intermetallic WIr2Ag (P4/mmm, tetragonal); PBE; N(E) within ~0.2 eV of E_F: 0.811 states/eV per atom; ⟨v_F⟩: 5.120 10⁵ m/s
ordered Zr0.5Ti0.5Br, 2D sheet, bilayer, 0° twist, Br at the hollow site; LDA; N(E) within ~0.2 eV of E_F: 0.606 states/eV per atom; bilayer binding energy: 0.162 J/m2
rock-salt HfN (Fm-3m), -3.6% biaxial strain in the (110) plane, other dimensions held; PBE; N(E) within ~0.2 eV of E_F: 0.275 states/eV per atom; ⟨v_F⟩: 11.47 10⁵ m/s; strain energy: 65.91 meV per atom; average in-plane normal stress (+ tensile, − compressive): -27.72 GPa
intermetallic Ti2Cd (I4/mmm, tetragonal), +1.6% biaxial strain parallel to (001); vdW-DF-C09; N(E) within ~0.2 eV of E_F: 0.702 states/eV per atom; ⟨v_F⟩: 2.627 10⁵ m/s; strain energy: 4.229 meV per atom; average in-plane normal stress (+ tensile, − compressive): 2.215 GPa
hexagonal close-packed Li (0001) surface, t_film = 7.6 Å; LDA; N(E) within ~0.2 eV of E_F: 0.539 states/eV per atom
CsCl-type AlNi (110) surface, t_film = 12.1 Å; PW91; N(E) within ~0.2 eV of E_F: 0.471 states/eV per atom
hcp Mg (P63/mmc); r2SCAN; N(E) within ~0.2 eV of E_F: 0.372 states/eV per atom; ⟨v_F⟩: 9.994 10⁵ m/s; free-carrier plasma energy averaged over all directions: 7.303 eV; free-carrier plasma energy in the ab plane: 7.146 eV; ħω_p,c: 7.608 eV; direction-averaged resistivity scaling figure of merit (ρ_0λ): 10.73 10⁻¹⁶ Ω m²
body-centered cubic Ba; PBE; N(E) within ~0.2 eV of E_F: 1.238 states/eV per atom; ⟨v_F⟩: 4.005 10⁵ m/s; free-carrier plasma energy averaged over all directions: 3.065 eV; direction-averaged resistivity scaling figure of merit (ρ_0λ): 22.41 10⁻¹⁶ Ω m²
rock-salt HfC (Fm-3m, cubic), under 12 GPa; PBE+SOC; N(E) within ~0.2 eV of E_F: 0.127 states/eV per atom
zirconium hafnium carbide (ZrHf2C3) (P-3m1, trigonal), lattice fixed to that of ZrTa2C3; r²SCAN+rVV10; N(E) within ~0.2 eV of E_F: 0.122 states/eV per atom
kotulskite (PdTe) (P63/mmc); PBE; N(E) within ~0.2 eV of E_F: 0.489 states/eV per atom; ⟨v_F⟩: 6.018 10⁵ m/s
δ-TiH2 (Fm-3m), -1.5% biaxial strain in the (001) plane; LDA; N(E) within ~0.2 eV of E_F: 0.487 states/eV per atom; ⟨v_F⟩: 2.041 10⁵ m/s; free-carrier plasma energy averaged over all directions: 3.033 eV; free-carrier plasma energy in the ab plane: 3.099 eV; ħω_p,c: 2.895 eV; direction-averaged resistivity scaling figure of merit (ρ_0λ): 12.76 10⁻¹⁶ Ω m²